DFT results

Within hybrid DFT (HSE06), the (N_{O}–Si_{Ga}) defect complex in monoclinic gallium oxide is found to have a pair binding energy (N_{O}⁺¹ + Si_{Ga}⁺¹ ⇌ (N_{O}-Si_{Ga})⁺², positive means attraction) of -0.76 eV, a pair binding energy (N_{O}⁰ + Si_{Ga}⁺¹ ⇌ (N_{O}-Si_{Ga})⁺¹, positive means attraction) of -0.10 eV and a pair binding energy (N_{O}⁻¹ + Si_{Ga}⁺¹ ⇌ (N_{O}-Si_{Ga})⁰, positive means attraction) of 0.47 eV.
The (Si_{Y}–Zr_{Y}) defect complex in bixbyite yttrium oxide was studied in hybrid DFT (HSE06) (remark: some electrons of Si_Y(-2) may be the host's own), where its pair binding energy (Fermi energy at the conduction band edge, positive means attraction) equals 0.28 eV.
The (Ge_{Si}–N_{O}) defect complex in α-quartz silica (space group P3₂21, trigonal) was studied in hybrid DFT (HSE06), where its pair binding energy (Ge_{Si}⁰ + N_{O}⁰ ⇌ (Ge_{Si}-N_{O})⁰, positive means attraction) equals 0.31 eV.
Within DFT (r2SCAN), the (Sn_{Zn}–Vac_{O}) defect complex in wurtzite zinc oxide (space group P6₃mc, hexagonal) is found to have a pair binding energy (Sn_{Zn}⁺² + Vac_{O}⁰ ⇌ (Sn_{Zn}-Vac_{O})⁺², positive means attraction) of 1.00 eV.
Within hybrid DFT (HSE06), Li on Ga's site next to interstitial F in wurtzite GaN (space group P63mc) (remark: Li_Ga–F_i can rearrange into a lower defect; F_i can rearrange into a lower defect) is found to have a pair binding energy (Fermi energy at mid-gap, positive means attraction) of 0.79 eV and a pair binding energy (Fermi energy at the conduction band edge, positive means attraction) of -0.55 eV.
The (Mg_{Cu}–Hᵢ) defect complex in Cu₂O (cuprous oxide) (space group Pn-3m, cubic) was studied in hybrid DFT (HSE06) (remark: the host may rearrange around Mg_Cu–H_i(+1)), where its pair binding energy (Fermi energy at the valence band edge, positive means attraction) equals 0.00 eV.
Mg on Ga's site next to Sn on Ga's site in zinc-blende GaAs (space group F-43m) was studied in DFT (r2SCAN), where its pair binding energy (Mg_{Ga}⁻¹ + Sn_{Ga}⁺¹ ⇌ (Mg_{Ga}-Sn_{Ga})⁰, positive means attraction) equals 0.27 eV.
Within hybrid DFT (HSE06), the (Sn_{Si}–Hᵢ) defect complex in diamond cubic silicon is found to have a pair binding energy (Sn_{Si}⁰ + Hᵢ⁺¹ ⇌ (Sn_{Si}-Hᵢ)⁺¹, positive means attraction) of 0.01 eV and a pair binding energy (Sn_{Si}⁰ + Hᵢ⁻¹ ⇌ (Sn_{Si}-Hᵢ)⁻¹, positive means attraction) of 0.22 eV.
Within DFT (r2SCAN), the (In_{Sn}–N_{O}) defect complex in tetragonal rutile tin dioxide is found to have a pair binding energy (In_{Sn}⁻¹ + N_{O}⁰ ⇌ (In_{Sn}-N_{O})⁻¹, positive means attraction) of -0.10 eV.
Within hybrid DFT (HSE06), the (Mg_{Sc}–Vac_{Sc}) defect complex in cubic scandium oxide (remark: Mg_Sc–v_Sc(+1) can rearrange into a lower defect; the host may rearrange around Mg_Sc–v_Sc(+1); the host may rearrange around v_Sc(+1)) is found to have a pair binding energy (Mg_{Sc}⁰ + Vac_{Sc}⁺¹ ⇌ (Mg_{Sc}-Vac_{Sc})⁺¹, positive means attraction) of 0.96 eV.
The (Ti_{In}–Oᵢ) defect complex in bixbyite indium oxide (space group Ia-3, cubic) was studied in PBE0, where its pair binding energy (Ti_{In}⁺¹ + Oᵢ⁺¹ ⇌ (Ti_{In}-Oᵢ)⁺², positive means attraction) equals 0.24 eV, its pair binding energy (Ti_{In}⁺¹ + Oᵢ⁰ ⇌ (Ti_{In}-Oᵢ)⁺¹, positive means attraction) equals 0.75 eV and its pair binding energy (Ti_{In}⁺¹ + Oᵢ⁻² ⇌ (Ti_{In}-Oᵢ)⁻¹, positive means attraction) equals 1.32 eV.
Within hybrid DFT (HSE06), Si on Ge's site next to interstitial F in diamond-cubic Ge (space group Fd-3m) is found to have a pair binding energy (Fermi energy at the valence band edge, positive means attraction) of 0.39 eV, a pair binding energy (Fermi energy at mid-gap, positive means attraction) of 0.32 eV, a pair binding energy (Fermi energy at the conduction band edge, positive means attraction) of 0.32 eV and a pair binding energy (neutral defects, positive means attraction) of 0.32 eV.